Simulation summary

r²SCAN+rVV10 gives AuV₂Te₆ (C2/m) an elastic constant C44 of 21.1 GPa, an elastic constant C55 of 24.0 GPa, an elastic constant C66 of 18.6 GPa, an elastic constant C15 of -2.4 GPa, an elastic constant C25 of 0.2 GPa and an elastic constant C35 of 8.8 GPa.
r²SCAN+rVV10 predicts that ZrBi₂ (Pnnm) has an elastic constant C44 of 52.0 GPa, an elastic constant C55 of 51.7 GPa and an elastic constant C66 of 46.1 GPa.
r²SCAN predicts that Mg₄RhAu₃ (P4/mmm) has an elastic constant C11 of 132 GPa, an elastic constant C12 of 86.9 GPa, an elastic constant C13 of 82.6 GPa, an elastic constant C33 of 133 GPa, an elastic constant C44 of 62.0 GPa and an elastic constant C66 of 63.0 GPa.
r²SCAN gives Ca₃Mn₂N₄ (C2/m) an elastic constant C44 of 69.3 GPa, an elastic constant C55 of 40.3 GPa, an elastic constant C66 of 65.2 GPa, an elastic constant C15 of 11.1 GPa, an elastic constant C25 of -3.4 GPa and an elastic constant C35 of -7.9 GPa.
r²SCAN predicts that Ce3Sn (Pm-3m) has an elastic constant C11 of 65.6 GPa, an elastic constant C12 of 25.0 GPa and an elastic constant C44 of 40.3 GPa.
r²SCAN+rVV10 gives tachyhydrite (CaMg₂Cl₆·12H₂O) an elastic constant C11 of 30.4 GPa, an elastic constant C12 of 23.2 GPa, an elastic constant C13 of 9.1 GPa, an elastic constant C33 of 16.7 GPa, an elastic constant C44 of 3.7 GPa and an elastic constant C14 of 0.3 GPa.
r²SCAN gives AgCu₂SiF₈ (P-1) an elastic constant C44 of 30.8 GPa, an elastic constant C55 of 15.5 GPa, an elastic constant C66 of 8.5 GPa, an elastic constant C14 of -3.7 GPa, an elastic constant C15 of 1.3 GPa and an elastic constant C16 of 3.1 GPa.
r²SCAN predicts that zircon-type samarium(III) arsenate has an elastic constant C11 of 244 GPa, an elastic constant C12 of 39.1 GPa, an elastic constant C13 of 91.7 GPa, an elastic constant C33 of 312 GPa, an elastic constant C44 of 56.1 GPa and an elastic constant C66 of 14.7 GPa.